DFT (r2SCAN) gives CuMo2Te2I (space group P-6m2) a unit-cell volume of 590.6 Å³ and a number of formula units Z of 3.

PET-OMat (a learned potential that was trained on PBE), at its own relaxed structure and not DFT's predicts that D024 ZrPd₃ (space group P6₃/mmc) has a unit-cell volume (16 atoms) of 261.3 Å³.

DFT (r2SCAN) predicts that Sr₂TaNO₃ (space group Immm) has a unit-cell volume (Z = 2) of 206.6 Å³.

PET-OMat-S+D3(BJ) (machine-learned potential) gives In₅PAs₃Sb (space group R3m) a unit-cell volume (hexagonal axes) of 875.7 Å³ and a number of formula units Z of 3.

LAK gives HfZrRh₂Sb₂ (space group R3m) a unit-cell volume (hexagonal axes) of 385.5 Å³ and a number of formula units Z of 3.

DFT (PBEsol) gives Cd₃Mg₅S₄Se₄ (space group P3m1) a unit-cell volume of 401.0 Å³ and a number of atoms in the cell of 16.

DFT (LDA) predicts that MgCuSSe (space group P3m1) has a unit-cell volume of 82.39 Å³ and a number of atoms in the cell of 4.

HISS gives KFe₂IO₆ (space group R3) a unit-cell volume (hexagonal axes, 30 atoms) of 392.7 Å³.

DFT (r2SCAN) gives MgWO4 (space group C2/c) a unit-cell volume of 272.9 Å³ and a number of formula units Z of 4.

r2SCAN+U predicts that Mg2Cr2VO2(PO4)3 (space group P1) has a unit-cell volume (22 atoms) of 219.8 Å³ and a volume per atom of 9.990 Å³.

rVV10 gives SnW₃S₄Se₄ (space group P-6m2) a unit-cell volume of 253.2 Å³ and a number of formula units Z of 1.

DFT (r2SCAN) predicts that LaMg₉Pt₂ (space group I4₁/amd) has a unit-cell volume (Z = 4) of 1020 Å³ and a volume per atom of 21.26 Å³.

DFT (r2SCAN) predicts that PrMg₄Zn (space group R3m) has a unit-cell volume (hexagonal axes) of 421.7 Å³ and a number of atoms in the cell of 18.

DFT (PBE) gives CaMgF₄ (space group P4/mmm) a unit-cell volume (Z = 1) of 72.94 Å³.

DFT (r2SCAN) predicts that CaMgPt₂ (space group P6₃/mmc) has a unit-cell volume of 155.8 Å³ and a number of formula units Z of 2.

r2SCAN+rVV10 predicts that CsRhTe2 (space group R-3m) has a unit-cell volume (hexagonal axes) of 364.7 Å³ and a number of formula units Z of 3.

hybrid DFT (HSE06) predicts that NaAgAl₂F₈ (space group P2₁/m) has a unit-cell volume of 296.6 Å³ and a number of formula units Z of 2.

PBE+D3(BJ) predicts that InGaAlAs₃ (space group Cm) has a unit-cell volume (Z = 2) of 296.8 Å³.

DFT (r2SCAN) gives SrMoC (space group P4/nmm) a unit-cell volume of 148.0 Å³ and a number of formula units Z of 2.

DFT (LDA) gives Y₂C electride (space group R-3m) a unit-cell volume (hexagonal axes) of 193.6 Å³ and a number of formula units Z of 3.

GFN1-xTB (tight binding) gives Si4Ge3C (space group P-43m) a unit-cell volume (Z = 1) of 155.9 Å³.

r2SCAN+rVV10 gives ThGe₂ (space group Cmmm) a unit-cell volume of 279.0 Å³ and a number of atoms in the cell of 12.

DFT (PBEsol) predicts that Mg₃WO₆ (space group R3) has a unit-cell volume (hexagonal axes) of 315.6 Å³ and a number of atoms in the cell of 30.

PET-OMat-S (machine-learned potential) gives CdZnSb4 (space group F222) a unit-cell volume of 737.3 Å³ and a number of atoms in the cell of 24.

DFT (PBE) gives CdZnSe₂ (space group P3m1) a unit-cell volume (4 atoms) of 106.0 Å³.

DFT (r2SCAN) gives Ru₂NbO₆ (space group P4₂/mnm) a unit-cell volume of 197.3 Å³ and a number of formula units Z of 2.

PET-OMAD-S (machine-learned potential) gives Mg2PtPb (space group P63/mmc) a unit-cell volume (Z = 2) of 163.0 Å³.

DFT (r2SCAN) gives Sr₃CaCl₈ (space group I4/mmm) a unit-cell volume (24 atoms) of 663.6 Å³.

CHGNet 0.3.0 (machine-learned potential) gives β-tridymite SiO₂ (space group P6₃/mmc) a unit-cell volume of 207.5 Å³ and a number of formula units Z of 4.

DFT (PBEsol) gives Cd₂Pb₃S₂Te₃ (space group R3m) a unit-cell volume (hexagonal axes) of 1062 Å³ and a number of formula units Z of 3.

PET-OMAD-S+D3(BJ) (machine-learned potential) predicts that rhombohedral MoS₂ has a unit-cell volume (hexagonal axes) of 145.5 Å³ and a number of atoms in the cell of 9.

DFT (r2SCAN) predicts that Ni5Cu3 (space group R-3m) has a unit-cell volume (hexagonal axes, Z = 3) of 258.5 Å³.